DFT results

Bi2Se3 (space group Pnma) by AMSET without the carriers' screening of phonons (r2SCAN's bands fitted to HSE06's, with spin-orbit coupling) => relative contribution of polar optical phonons to hole scattering in the pure crystal at 600 K 91 %, best-to-worst-axis S²σ ratio at 600 K from AMSET, at the hole concentration that maximises the best-axis S²σ 3.4, p-type PF_max (AMSET, best axis, 600 K) 12.6 μW/(cm K²), AMSET electrical conductivity at 600 K for a hole concentration of 10¹⁹ cm⁻³ 6 S/cm, μh (p = 10¹⁹ cm⁻³, 600 K, AMSET) 3 cm2/V·s